Calculated properties

r2SCAN+rVV10 gives (Ta2O5)0.79(La2O3)0.14(Al2O3)0.07 glass (remark: a learned potential made the glass; this method failed its lab check; its conductivities tend to be low) a Allen-Feldman thermal conductivity at 300 K of 0.628 W/(m K) and a thermal diffusivity at 300 K of 0.292 mm²/s.

r2SCAN+rVV10 predicts that Ge26Te49S25 glass (at.%) (remark: a learned potential made the glass; this method failed its lab check; its conductivities tend to be low) has a Allen-Feldman thermal conductivity at 300 K of 0.127 W/(m K) and a thermal diffusivity at 300 K of 0.105 mm²/s.